| compound | symmetry | method | mean interband ε″ (800–2500 nm) |
|---|---|---|---|
| Co$_3$RhSe$_8$ | C2/m, No. 12 | r2SCAN+rVV10 | 25 |
| Zr$_8$CO$_3$ | C2/m, No. 12 | r2SCAN meta-GGA | 26 |
| Pd$_7$Bi$_2$ | P4$_2$/mnm, No. 136 | r2SCAN meta-GGA | 52 |
| YMo$_6$Te$_8$ | R-3, No. 148 | r2SCAN+rVV10 | 7.8 |